Q: What does r2SCAN+rVV10 give for Ba4P2O (I4mm)?
A: The Ba 5p electron count per atom (filled states) is 5.9, the occupied Ba 5p band center relative to the valence band maximum is -13.08 eV, the P 3p electron count per atom (filled states) is 4.8, the occupied P 3p band center relative to the valence band maximum is -0.85 eV, the O 2p electron count per atom (filled states) is 5.3 and the occupied O 2p band center relative to the valence band maximum is -2.87 eV.

Q: What does r2SCAN+rVV10 give for CeMo2O8 (P-3m1)?
A: The O 2p electron count per atom (filled states) is 4.6 and the occupied O 2p band center relative to the valence band maximum is -1.63 eV.